First-principles data

At the DFT (r2SCAN) level, La2YZn2Ga2 in R-3m shows a field gradient Vzz (La) of 3.54 ×10²¹ V/m², a field gradient's asymmetry (La) of 0.00, a quadrupole coupling size (La) of 17.7 MHz, a highest NQR line (La) of 3.78 MHz, a field gradient Vzz (Y) of -1.73 ×10²¹ V/m² and a field gradient's asymmetry (Y) of 0.00.
According to DFT (r2SCAN), Y2Ir5AlB2 in P4/mbm has a field gradient Vzz (B) of 0.19 ×10²¹ V/m² and a field gradient's asymmetry (B) of 0.93.
According to DFT (r2SCAN), V-phase Nb4Ni4Si7 has a field gradient Vzz (Ni) of -2.23 ×10²¹ V/m², a field gradient's asymmetry (Ni) of 0.27, a quadrupole coupling size (Ni) of 8.72 MHz and a highest NQR line (Ni) of 4.41 MHz.
At the DFT (r2SCAN) level, K4(H6TeO6)(P4O12)·2H2O in C2/c shows a field gradient Vzz (Te) of 5.62 ×10²¹ V/m² and a field gradient's asymmetry (Te) of 0.75.
At the DFT (r2SCAN) level, Sc4NiRh2Ga in R-3m shows a field gradient Vzz (Ni) of 0.60 ×10²¹ V/m², a field gradient's asymmetry (Ni) of 0.00, a quadrupole coupling size (Ni) of 2.34 MHz, a highest NQR line (Ni) of 1.17 MHz, a field gradient Vzz (Rh) of -0.27 ×10²¹ V/m² and a field gradient's asymmetry (Rh) of 0.00.
At the DFT (r2SCAN) level, Pr2Rh3Si in R-3m shows a field gradient Vzz (Rh) of 8.91 ×10²¹ V/m², a field gradient's asymmetry (Rh) of 0.69, a field gradient Vzz (Si) of -1.54 ×10²¹ V/m² and a field gradient's asymmetry (Si) of 0.00.
According to DFT (r2SCAN), BaAg2 in P6/mmm has a field gradient Vzz (Ba) of -0.32 ×10²¹ V/m², a field gradient's asymmetry (Ba) of 0.00, a quadrupole coupling size (Ba) of 1.81 MHz, a highest NQR line (Ba) of 0.907 MHz, a field gradient Vzz (Ag) of 8.61 ×10²¹ V/m² and a field gradient's asymmetry (Ag) of 0.00.
According to r²SCAN+rVV10, Y6AuSb2 in P-62m has a field gradient Vzz (Sb) of -1.51 ×10²¹ V/m², a field gradient's asymmetry (Sb) of 0.00, a quadrupole coupling size (Sb) of 19.8 MHz and a highest NQR line (Sb) of 5.94 MHz.
At the DFT (r2SCAN) level, YSc2Ag3 in P4/mmm shows a field gradient Vzz (Y) of -3.16 ×10²¹ V/m², a field gradient's asymmetry (Y) of 0.00, a field gradient Vzz (Sc) of 0.65 ×10²¹ V/m², a field gradient's asymmetry (Sc) of 0.00, a quadrupole coupling size (Sc) of 3.48 MHz and a highest NQR line (Sc) of 0.745 MHz.
At the DFT (r2SCAN) level, Ni2FeGa in P4/mmm shows a field gradient Vzz (Ga) of 1.64 ×10²¹ V/m², a field gradient's asymmetry (Ga) of 0.00, a quadrupole coupling size (Ga) of 6.79 MHz and a highest NQR line (Ga) of 3.40 MHz.
According to r²SCAN+rVV10, C5H6ClN3O3 in P21/c has a field gradient Vzz (Cl) of 36.7 ×10²¹ V/m², a field gradient's asymmetry (Cl) of 0.10, a quadrupole coupling size (Cl) of 72.5 MHz and a highest NQR line (Cl) of 36.3 MHz.
According to DFT (r2SCAN), Rb3Sr(PO4)2 in C2/m has a field gradient Vzz (Sr) of 2.17 ×10²¹ V/m², a field gradient's asymmetry (Sr) of 0.35, a quadrupole coupling size (Sr) of 16.0 MHz, a highest NQR line (Sr) of 2.64 MHz, a field gradient Vzz (P) of 0.71 ×10²¹ V/m² and a field gradient's asymmetry (P) of 0.01.
According to DFT (r2SCAN), ZrRhGa in P63/mmc has a field gradient Vzz (Ga) of 9.48 ×10²¹ V/m², a field gradient's asymmetry (Ga) of 0.00, a quadrupole coupling size (Ga) of 39.2 MHz and a highest NQR line (Ga) of 19.6 MHz.
According to DFT (r2SCAN), Y3Mg3Rh2Ga in P-62m has a field gradient Vzz (Rh) of 5.40 ×10²¹ V/m², a field gradient's asymmetry (Rh) of 0.00, a field gradient Vzz (Ga) of -1.39 ×10²¹ V/m², a field gradient's asymmetry (Ga) of 0.00, a quadrupole coupling size (Ga) of 5.77 MHz and a highest NQR line (Ga) of 2.88 MHz.
According to r²SCAN+rVV10, CsLiZrCl6 in P-31c has a field gradient Vzz (Cl) of 5.50 ×10²¹ V/m², a field gradient's asymmetry (Cl) of 0.21, a quadrupole coupling size (Cl) of 10.9 MHz and a highest NQR line (Cl) of 5.47 MHz.
According to DFT (r2SCAN), PbBi2TeO8 in Cmmm has a field gradient Vzz (Pb) of -57.1 ×10²¹ V/m², a field gradient's asymmetry (Pb) of 0.82, a field gradient Vzz (Bi) of -7.54 ×10²¹ V/m², a field gradient's asymmetry (Bi) of 0.94, a quadrupole coupling size (Bi) of 77.0 MHz and a highest NQR line (Bi) of 11.9 MHz.